BaBi<sub>2</sub>Te<sub>4</sub> [Cmcm, No. 63] by r2SCAN+rVV10 → energy above hull 50 meV/atom, cohesive energy 3.22 eV/atom, density 6.82 g/cm³, formation energy with spin-orbit coupling -0.678 eV/atom
ZnSi<sub>23</sub> [Pm-3n, No. 223] by r2SCAN meta-GGA → energy above hull 124 meV/atom, cohesive energy 4.41 eV/atom, density 2.23 g/cm³
Rb2AgCdF6 [I4/mmm] by r2SCAN meta-GGA → energy above hull 26 meV/atom, cohesive energy 3.43 eV/atom, density 4.88 g/cm³
Ac2O2(CN2) [P-3m1] by r2SCAN meta-GGA → energy above hull 0.0 meV/atom, cohesive energy 6.57 eV/atom, density 6.81 g/cm³, formation energy with spin-orbit coupling -2.287 eV/atom
rhombohedral KNbO<sub>3</sub> [R3m, No. 160] by r2SCAN meta-GGA → energy above hull 0.0 meV/atom, cohesive energy 5.94 eV/atom, density 4.59 g/cm³ [experiment: KNbO3 (distorted perovskite, Amm2): density = 4.62 g/cm³]
LiMg<sub>2</sub>OsH<sub>7</sub> [P6<sub>3</sub>/mmc, No. 194] by r2SCAN meta-GGA → energy above hull 0.0 meV/atom, cohesive energy 3.09 eV/atom, density 4.12 g/cm³, formation energy with spin-orbit coupling -0.410 eV/atom
Na<sub>4</sub>GaRh<sub>3</sub>S<sub>8</sub> [R-3m, No. 166] by r2SCAN meta-GGA → energy above hull 23 meV/atom, cohesive energy 3.91 eV/atom, density 4.23 g/cm³
RbPbCuCl<sub>6</sub> [C2, No. 5] by r2SCAN+rVV10 → energy above hull 108 meV/atom, cohesive energy 2.99 eV/atom, density 3.50 g/cm³, formation energy with spin-orbit coupling -1.191 eV/atom
RbSiS<sub>3</sub> [P-1, No. 2] by r2SCAN+rVV10 → energy above hull 66 meV/atom, cohesive energy 3.97 eV/atom, density 2.77 g/cm³
CsScTe2 [R-3m] by r2SCAN+rVV10 → energy above hull 0.0 meV/atom, cohesive energy 3.98 eV/atom, density 5.07 g/cm³, formation energy with spin-orbit coupling -1.476 eV/atom
AuInS<sub>2</sub> [I-42m, No. 121] by r2SCAN+rVV10 → energy above hull 60 meV/atom, cohesive energy 3.60 eV/atom, density 6.20 g/cm³, formation energy with spin-orbit coupling -0.440 eV/atom
C<sub>13</sub>H<sub>8</sub>BrNOS [P2<sub>1</sub>, No. 4] by r2SCAN+rVV10 → energy above hull 317 meV/atom, cohesive energy 5.23 eV/atom, density 1.84 g/cm³
CuNi<sub>2</sub>AsO<sub>6</sub> [P1, No. 1] by r2SCAN+U → energy above hull 70 meV/atom, density 6.09 g/cm³
In<sub>4</sub>AtBr<sub>3</sub> [Cmmm, No. 65] by r2SCAN+rVV10 → energy above hull 79 meV/atom, density 5.10 g/cm³, formation energy with spin-orbit coupling -0.546 eV/atom
TbAsO<sub>4</sub> [I4<sub>1</sub>/amd, No. 141] by r2SCAN meta-GGA (remark: 4f levels left out) → energy above hull 0.0 meV/atom, density 6.23 g/cm³
Tl<sub>2</sub>Ni<sub>3</sub>PtS<sub>6</sub> [P-3m1, No. 164] by r2SCAN meta-GGA → energy above hull 7 meV/atom, cohesive energy 3.96 eV/atom, density 6.58 g/cm³, formation energy with spin-orbit coupling -0.477 eV/atom
K<sub>2</sub>Hg<sub>2</sub>Te<sub>2</sub>S [C2/m, No. 12] by r2SCAN+rVV10 → energy above hull 31 meV/atom, cohesive energy 2.33 eV/atom, density 5.55 g/cm³, formation energy with spin-orbit coupling -0.709 eV/atom
C4H2O4Pb [P21/c] by r2SCAN+rVV10 → energy above hull 207 meV/atom, cohesive energy 5.33 eV/atom, density 4.18 g/cm³, formation energy with spin-orbit coupling -0.750 eV/atom
ZnSb<sub>2</sub>O<sub>3</sub>Cl<sub>2</sub> [Pnma, No. 62] by r2SCAN+rVV10 → energy above hull 0.0 meV/atom, cohesive energy 3.78 eV/atom, density 4.69 g/cm³, formation energy with spin-orbit coupling -1.461 eV/atom
Ba<sub>4</sub>HgI<sub>5</sub> [Immm, No. 71] by r2SCAN+rVV10 → energy above hull 72 meV/atom, cohesive energy 3.32 eV/atom, density 4.84 g/cm³, formation energy with spin-orbit coupling -1.627 eV/atom
C<sub>10</sub>H<sub>18</sub>Cu<sub>2</sub>N<sub>4</sub>O<sub>10</sub> [P-1, No. 2] by r2SCAN+rVV10 → energy above hull 117 meV/atom, cohesive energy 4.61 eV/atom, density 2.05 g/cm³
NaPbCuS2 [P2/c] by r2SCAN meta-GGA → energy above hull 64 meV/atom, cohesive energy 3.43 eV/atom, density 4.93 g/cm³, formation energy with spin-orbit coupling -0.640 eV/atom
MnAl<sub>2</sub>Te<sub>4</sub> [Pnma, No. 62] by r2SCAN+rVV10 → energy above hull 21 meV/atom, cohesive energy 3.52 eV/atom, density 5.05 g/cm³, formation energy with spin-orbit coupling -0.518 eV/atom
CsBa<sub>2</sub>LaBr<sub>8</sub> [Pmmm, No. 47] by r2SCAN+rVV10 → energy above hull 75 meV/atom, cohesive energy 4.10 eV/atom, density 4.37 g/cm³
Ca<sub>2</sub>PaN<sub>3</sub> [Immm, No. 71] by r2SCAN meta-GGA → energy above hull 20 meV/atom, cohesive energy 5.81 eV/atom, density 6.44 g/cm³, formation energy with spin-orbit coupling -1.673 eV/atom
CoPdBr<sub>4</sub> [C2/c, No. 15] by r2SCAN+U+rVV10 → energy above hull 36 meV/atom, density 5.16 g/cm³
CaPb<sub>2</sub>PuO<sub>6</sub> [P2<sub>1</sub>/c, No. 14] by r2SCAN meta-GGA → energy above hull 58 meV/atom, cohesive energy 5.06 eV/atom, density 8.37 g/cm³, formation energy with spin-orbit coupling -2.252 eV/atom
Li<sub>7</sub>OF<sub>5</sub> [Cmcm, No. 63] by r2SCAN meta-GGA → energy above hull 52 meV/atom, cohesive energy 4.25 eV/atom, density 2.51 g/cm³
C3H3CsN2O3S [P21/c] by r2SCAN+rVV10 → energy above hull 215 meV/atom, cohesive energy 4.68 eV/atom, density 2.76 g/cm³
La<sub>2</sub>MoTe<sub>3</sub>O<sub>12</sub> [Pnma, No. 62] by r2SCAN meta-GGA → energy above hull 0.0 meV/atom, cohesive energy 5.20 eV/atom, density 5.35 g/cm³, formation energy with spin-orbit coupling -2.169 eV/atom
CeCu2Cl6 [R3] by r2SCAN+rVV10 → energy above hull 84 meV/atom, cohesive energy 3.83 eV/atom, density 3.61 g/cm³
YbFe4Cm3O12 [Pm] by r2SCAN+U → energy above hull 9 meV/atom, density 9.48 g/cm³, net moment 6 μB per formula unit, formation energy with spin-orbit coupling -2.687 eV/atom